| crystal | space group | theory | cell volume V (Z = 4) [Å³] |
|---|---|---|---|
| Cd1 Pb1 S4 Sn2 | Imma | PBEsol | 743.8 |